First-principles data

## PbSbO2Br (Cmcm)
r2SCAN + spin-orbit coupling results
hole-band spin splitting: 0.00 meV
linear-in-k valence-band spin-splitting parameter: 0.00 eV Å
CB spin splitting: 0.00 meV
SOC-induced spin-splitting parameter α (conduction band): 0.00 eV Å

## LuYO3 (C2)
DFT (r2SCAN) results
largest ω_LO among the polar modes: 623 cm-1

## Cu3Ti-type Cu3Sn, dilute La impurity
DFT (r2SCAN) results
remark: it replaces Sn
solution enthalpy at the solid solubility limit: 3.00 eV
volume change of the host lattice: 16.9 Å³ per solute atom

## PtZn3 (Pm-3n)
DFT (r2SCAN) results
calculated E_gap: 0.00 eV

## cubic GaN (110) with a TiO2 (101) [I41/amd] overlayer
r2SCAN+rVV10 results
work of separation W_sep: 0.827 J/m²
shortest interfacial contact distance: 1.92 Å
interfacial dipole shift: 0.105 eV

## C15H14N3O2Pd (P-1)
r2SCAN+rVV10 shifted to the HSE06 gap results
refractive index at 589 nm in a direction 43° from the b axis: 1.71
principal index of refraction at λ = 589 nm with vibration direction 21° from c: 2.05
principal refractive index at 589 nm (46° from a): 2.56

## LuAuSi (P-6m2), +2.25% uniaxial strain along [0001], other dimensions held
DFT (r2SCAN) results
mean nearest-neighbour (NN) spacing: 2.660 Å
distance from lutetium to the closest atom in its first coordination shell: 2.942 Å
maximum first-shell Lu–neighbour separation r_max: 3.683 Å

## Ca2AgSn (Fm-3m)
DFT (r2SCAN) results
E_form: -0.57 eV per atom

## AlSbO4 (I41md)
DFT (r2SCAN) results
E_form: -2.31 eV per atom

## Sr8RuRhO12 (R-3)
DFT (r2SCAN) results
remark: doubtful
reciprocal of the direction-averaged inverse hole effective mass: 2.826 mₑ

## CuHg(SeO3)2 (P21/c)
r2SCANh results
E_form: -0.76 eV per atom

## CuAl2-type Zr2Ni
DFT (r2SCAN) results
K_0: 123 GPa
expt.: bulk modulus 119 GPa (CuAl2 type (C16), extrapolated to 0 K)

## C8H24O12Si8 (R-3)
r2SCAN+rVV10 results
average on-site IFC (H): 217 N/m
average on-site IFC (Si): 706 N/m
average on-site IFC (C): 745 N/m
average on-site IFC (O): 386 N/m

## CaLa4Te5 (I4/mmm)
PBEsol + spin-orbit coupling results
energy of the highest-frequency phonon mode: 22 meV

## Cs2NaLiSe2 (P-4m2)
WC results
lowest ω_opt(Γ) (< 0 if imaginary): 51.25 cm-1

## NbV2Ru (P4/mmm)
DFT (r2SCAN) results
plasma frequency: 5.88 eV
rms band velocity at the Fermi level: 6.39 ×10⁵ m/s
ρλ: 9.62 ×10⁻¹⁶ Ω m²
min. plasma freq.: 5.84 eV
largest principal value of ω_p: 5.91 eV
resistivity × MFP along the best axis: 9.44 ×10⁻¹⁶ Ω m²

## Sr4SbAsO (I4mm), F on O's site
r2SCAN+rVV10 with HSE06 band edges results
remark: further charges may be stable
(+1/0) charge transition level above the VBM: 1.73 eV
(+1/0) charge transition level below the CBM: 0.01 eV

## Mo3MnB4 (Pm)
DFT (r2SCAN) results
average partial charge on molybdenum by Bader partitioning: 0.75 e
average partial charge on manganese by Bader partitioning: 0.78 e
average partial charge on boron by Bader partitioning: -0.76 e

## Li3LaAs2 (P-3m1)
DFT (r2SCAN) results
mean atomic volume: 19.3 Å^3/atom

## tetragonal Ba3SiO5 (112) with a zinc-blende ZnTe (110) overlayer
r2SCAN+rVV10 results
work of separation W_sep: 0.572 J/m²
shortest interfacial contact distance: 1.89 Å
interfacial dipole shift: 1.93 eV

## MgTa2S6 (Imm2)
DFT-PBEsol results
lowest ω_opt(Γ) (< 0 if imaginary): -69.66 cm-1

## LiNb3O8 (Cmcm), Nb-site Ti, Wyckoff position 4c at (0, 0.26, 0.25)
r2SCAN with HSE06 band edges results
number of unpaired spins in charge state +2: 1
number of unpaired spins in charge state +1: 0.00
number of unpaired spins in charge state -1: 0.00

## Fr5PuO6 (C2/m)
r2SCAN+rVV10 shifted to the HSE06 gap results
long-wavelength limit of the optical refractive index n_∞: 1.99
electronic dielectric constant: 3.96
refractive index at 589 nm: 2.06
long-wavelength Δn: 0.030
birefringence at 589 nm: 0.034
Abbe's number: 17

## Nb6MnGa2 (P-62m)
DFT (r2SCAN) results
Nb 4d partial density of states at the Fermi level per eV per Nb atom: 0.75
Mn 3d partial density of states at the Fermi level per eV per Mn atom: 0.95
Ga 4s partial density of states at the Fermi level per eV per Ga atom: 0.014
Ga 4p partial density of states at the Fermi level per eV per Ga atom: 0.19